When NH₄GaBP₂O₈(OH) in P2₁/c is calculated with r²SCAN + SOC, the spin splitting ΔE_VB is 0.00 meV, the k-linear spin-splitting coefficient of the valence band is 0.00 eV Å, the SOC-induced conduction-band spin splitting is 0.00 meV and the conduction-band spin-splitting coefficient α is 0.00 eV Å.
When Cs₄MgCl₆ in R3̄c is calculated with r²SCAN + SOC, the spin splitting ΔE_VB is 0.00 meV, the k-linear spin-splitting coefficient of the valence band is 0.00 eV Å, the SOC-induced conduction-band spin splitting is 0.00 meV and the conduction-band spin-splitting coefficient α is 0.00 eV Å.
We ran r²SCAN + SOC on HgO in P3221 and found that its spin splitting ΔE_VB is 67 meV and its SOC-induced conduction-band spin splitting is 20 meV.
When C₁₄H₁₀BrN₃ in Cc is calculated with r²SCAN + SOC, the spin splitting ΔE_VB is 0.00 meV and the SOC-induced conduction-band spin splitting is 0.00 meV.
When C₁₄H₁₄Sn in P1̄ is calculated with r²SCAN + SOC, the spin splitting ΔE_VB is 0.00 meV, the k-linear spin-splitting coefficient of the valence band is 0.00 eV Å, the SOC-induced conduction-band spin splitting is 0.00 meV and the conduction-band spin-splitting coefficient α is 0.00 eV Å.
When C₁₆H₁₆N₂O₄Zn in P2/c is calculated with r²SCAN + SOC, the spin splitting ΔE_VB is 0.00 meV, the k-linear spin-splitting coefficient of the valence band is 0.00 eV Å, the SOC-induced conduction-band spin splitting is 0.00 meV and the conduction-band spin-splitting coefficient α is 0.00 eV Å.
When Sr₂O(OH)₂ in P3̄m1 is calculated with r²SCAN + SOC, the spin splitting ΔE_VB is 0.00 meV, the k-linear spin-splitting coefficient of the valence band is 0.00 eV Å, the SOC-induced conduction-band spin splitting is 0.00 meV and the conduction-band spin-splitting coefficient α is 0.00 eV Å.
We ran r²SCAN + SOC on BaICl in Pnma and found that its spin splitting ΔE_VB is 0.00 meV, its k-linear spin-splitting coefficient of the valence band is 0.00 eV Å, its SOC-induced conduction-band spin splitting is 0.00 meV and its conduction-band spin-splitting coefficient α is 0.00 eV Å.
We ran r²SCAN + SOC on Sc(NH₃)₂Cl₃ in P1̄ and found that its spin splitting ΔE_VB is 0.00 meV, its k-linear spin-splitting coefficient of the valence band is 0.00 eV Å, its SOC-induced conduction-band spin splitting is 0.00 meV and its conduction-band spin-splitting coefficient α is 0.00 eV Å.
We ran r²SCAN + SOC on Y2MgHfO6 in R3 and found that its spin splitting ΔE_VB is 8 meV, its k-linear spin-splitting coefficient of the valence band is 0.09 eV Å and its SOC-induced conduction-band spin splitting is 0.00 meV.
We ran r²SCAN + SOC on CsAgSiF₆ in P312 and found that its spin splitting ΔE_VB is 4 meV and its SOC-induced conduction-band spin splitting is 0.00 meV.
We ran r²SCAN + SOC on C₁₉H₁₃ClO in Pc and found that its spin splitting ΔE_VB is 0.00 meV and its SOC-induced conduction-band spin splitting is 0.00 meV.
We ran r²SCAN + SOC on InGaN₂ in Pmc2₁ and found that its spin splitting ΔE_VB is 0.00 meV and its SOC-induced conduction-band spin splitting is 0.00 meV.
When LaVO2(IO3)4·H2O in P21 is calculated with r²SCAN + SOC, the spin splitting ΔE_VB is 0.00 meV and the SOC-induced conduction-band spin splitting is 6 meV.
We ran r²SCAN + SOC on BiAlGeO₅ in C2/c and found that its spin splitting ΔE_VB is 0.00 meV, its k-linear spin-splitting coefficient of the valence band is 0.00 eV Å, its SOC-induced conduction-band spin splitting is 0.00 meV and its conduction-band spin-splitting coefficient α is 0.00 eV Å.
When Na3BaAs2 in Immm is calculated with r²SCAN + SOC, the spin splitting ΔE_VB is 0.00 meV, the k-linear spin-splitting coefficient of the valence band is 0.00 eV Å, the SOC-induced conduction-band spin splitting is 0.00 meV and the conduction-band spin-splitting coefficient α is 0.00 eV Å.
We ran r²SCAN + SOC on Li₂AgScI₆ in R3 and found that its spin splitting ΔE_VB is 49 meV and its SOC-induced conduction-band spin splitting is 0.00 meV.
We ran r²SCAN + SOC on Ra₂MgTeO₆ in Fm3̄m and found that its spin splitting ΔE_VB is 0.00 meV, its k-linear spin-splitting coefficient of the valence band is 0.00 eV Å, its SOC-induced conduction-band spin splitting is 0.00 meV and its conduction-band spin-splitting coefficient α is 0.00 eV Å.
We ran r²SCAN + SOC on IrSbS in Pbca and found that its spin splitting ΔE_VB is 0.00 meV, its k-linear spin-splitting coefficient of the valence band is 0.00 eV Å, its SOC-induced conduction-band spin splitting is 0.00 meV and its conduction-band spin-splitting coefficient α is 0.00 eV Å.
When NaHS₄ in P1̄ is calculated with r²SCAN + SOC, the spin splitting ΔE_VB is 0.00 meV, the k-linear spin-splitting coefficient of the valence band is 0.00 eV Å, the SOC-induced conduction-band spin splitting is 0.00 meV and the conduction-band spin-splitting coefficient α is 0.00 eV Å.
We ran r²SCAN + SOC on BiAlO₃ in C2/c and found that its spin splitting ΔE_VB is 0.00 meV, its k-linear spin-splitting coefficient of the valence band is 0.00 eV Å, its SOC-induced conduction-band spin splitting is 0.00 meV and its conduction-band spin-splitting coefficient α is 0.00 eV Å.
We ran r²SCAN + SOC on C₂₀H₂₃N₃O₆S₂ in P1 and found that its spin splitting ΔE_VB is 0.00 meV and its SOC-induced conduction-band spin splitting is 0.00 meV.
When Ca₈PtN₄ in F4̄3m is calculated with r²SCAN + SOC, the spin splitting ΔE_VB is 0.00 meV and the SOC-induced conduction-band spin splitting is 0.00 meV.
When GaSnO₂Cl in P2₁/m is calculated with r²SCAN + SOC, the spin splitting ΔE_VB is 0.00 meV, the k-linear spin-splitting coefficient of the valence band is 0.00 eV Å, the SOC-induced conduction-band spin splitting is 0.00 meV and the conduction-band spin-splitting coefficient α is 0.00 eV Å.
We ran r²SCAN + SOC on Ba₂AsP in Cm and found that its spin splitting ΔE_VB is 0.00 meV, its k-linear spin-splitting coefficient of the valence band is 0.06 eV Å and its SOC-induced conduction-band spin splitting is 1 meV.
We ran r²SCAN + SOC on AgSbP₂S₆ in P1̄ and found that its spin splitting ΔE_VB is 0.00 meV, its k-linear spin-splitting coefficient of the valence band is 0.00 eV Å, its SOC-induced conduction-band spin splitting is 0.00 meV and its conduction-band spin-splitting coefficient α is 0.00 eV Å.
When SrPb3F8 in I4/mmm is calculated with r²SCAN + SOC, the spin splitting ΔE_VB is 0.00 meV, the k-linear spin-splitting coefficient of the valence band is 0.00 eV Å, the SOC-induced conduction-band spin splitting is 0.00 meV and the conduction-band spin-splitting coefficient α is 0.00 eV Å.
We ran r²SCAN + SOC on PdTeSe3 in P-1 and found that its spin splitting ΔE_VB is 0.00 meV, its k-linear spin-splitting coefficient of the valence band is 0.00 eV Å, its SOC-induced conduction-band spin splitting is 0.00 meV and its conduction-band spin-splitting coefficient α is 0.00 eV Å.
When Bi₃InS₆ in P2₁/m is calculated with r²SCAN + SOC, the spin splitting ΔE_VB is 0.00 meV, the k-linear spin-splitting coefficient of the valence band is 0.00 eV Å, the SOC-induced conduction-band spin splitting is 0.00 meV and the conduction-band spin-splitting coefficient α is 0.00 eV Å.
When KTl₃F₆ in P2₁/c is calculated with r²SCAN + SOC, the spin splitting ΔE_VB is 0.00 meV, the k-linear spin-splitting coefficient of the valence band is 0.00 eV Å, the SOC-induced conduction-band spin splitting is 0.00 meV and the conduction-band spin-splitting coefficient α is 0.00 eV Å.
When Na2LiLaBr6 in R3 is calculated with r²SCAN + SOC, the spin splitting ΔE_VB is 0.00 meV and the SOC-induced conduction-band spin splitting is 4 meV.
We ran r²SCAN + SOC on BiSb₃O₉ in P2₁/m and found that its spin splitting ΔE_VB is 0.00 meV, its k-linear spin-splitting coefficient of the valence band is 0.00 eV Å, its SOC-induced conduction-band spin splitting is 0.00 meV and its conduction-band spin-splitting coefficient α is 0.00 eV Å.